Computed values

According to r2SCAN, intermetallic NiPt₂Be₃ in P3̄m1 has a unit cell volume of 63.18 Å³ and a number of atoms in the cell of 6.